Ag₃₂IrO₁₆N₁₅S₈ (P1, no. 1) | r²SCANh | volume of the unit cell: 1102 Å³ | number of atoms in the cell: 72
PdCoNi₆ (R-3m, no. 166) | DFT (PBEsol) | volume of the unit cell (hexagonal axes): 265.8 Å³ | number of atoms in the cell: 24
MoPt (Pmma) | r²SCAN0 | volume of the unit cell (4 atoms): 59.16 Å³
ZnSnS₂Cl₂ (P-3m1, no. 164) | r²SCAN+rVV10 | volume of the unit cell (Z = 1): 133.6 Å³
Hg₂GeTe₄ (I-4, no. 82) | r²SCAN+rVV10 | volume of the unit cell (14 atoms): 455.8 Å³ | volume per atom: 32.56 Å³
Ti₂AlN (C2/m, no. 12) | DFT-LDA | volume of the unit cell (Z = 2): 101.0 Å³
BaTeS₃ (Pnma, no. 62) | hybrid DFT (HSE06) | volume of the unit cell (20 atoms): 583.2 Å³ | volume per atom: 29.16 Å³
Sc₄Bi₃Te (Cmmm, no. 65) | r²SCAN+rVV10 | volume of the unit cell: 421.8 Å³ | number of formula units Z: 2
sodium dihydrogen phosphide (Fddd, no. 70) | DFT (r2SCAN) | volume of the unit cell (Z = 16): 1306 Å³
Pb₂TiSnO₆ (Fm-3m, no. 225) | MACE-MPA-0 (machine-learned potential) | volume of the unit cell (Z = 4): 530.6 Å³ | volume per atom: 13.27 Å³
TiAl3-type Pd3In (I4/mmm) | PET-OMAD-S (machine-learned potential) | volume of the unit cell (Z = 2): 125.2 Å³
SrGe2Cl4 (P-3m1) | HSEsol | volume of the unit cell (Z = 1): 221.1 Å³ | volume per atom: 31.58 Å³
InGaSe₂ (R3m, no. 160) | DFT-LDA | volume of the unit cell (hexagonal axes): 257.9 Å³ | number of formula units Z: 3 | volume per atom: 21.49 Å³
Zn3SeC3 (P-6m2) | DFT (PBEsol) | volume of the unit cell (Z = 1): 88.60 Å³
vacancy-ordered double perovskite rubidium hexabromostannate (Fm-3m, no. 225) | AM05 | volume of the unit cell (Z = 4): 1304 Å³
hexagonal Pd₂Ge (P-62m, no. 189) | PET-OMat-S (machine-learned potential) | volume of the unit cell (9 atoms): 138.6 Å³
Fe₂Nb₂O₇ (Ima2, no. 46) | PBE+U | volume of the unit cell (44 atoms): 611.2 Å³
InGa₂AlS₆ (Cm, no. 8) | PBE+D3 | volume of the unit cell: 406.1 Å³ | number of formula units Z: 2
Cd₂Zn₃Ga₃ (R32, no. 155) | DFT (PBEsol) | volume of the unit cell (hexagonal axes): 422.8 Å³ | number of atoms in the cell: 24 | volume per atom: 17.62 Å³
Rh2Ni2Mg3In (Fmmm) | DFT (PBEsol) | volume of the unit cell (Z = 4): 463.2 Å³ | volume per atom: 14.48 Å³
CuGaTi₂S₆ (P4/mmm, no. 123) | DFT (PBE) | volume of the unit cell (Z = 1): 209.5 Å³
Sc2Hf4Re9Al3 (R-3m) | DFT (r2SCAN) | volume of the unit cell (hexagonal axes): 913.7 Å³ | number of formula units Z: 3
TmCuSn (P6₃/mmc, no. 194) | DFT (r2SCAN) | volume of the unit cell (Z = 2): 125.3 Å³
MnFeNiAl (F-43m, no. 216) | DFT (PBEsol) | volume of the unit cell (Z = 4): 181.3 Å³